DFT results

Ti$_4$NbC$_4$ (#87) was studied in r²SCAN+DMFT at 600 K with a fixed double counting, where its minimum of the magnetic-ion character at the VBM and at the CBM (DMFT, 0 if gapless or if the gap is set by a wide band) equals 0.00 % and its electronic heat capacity coefficient by DMFT equals 9 mJ/(mol K²).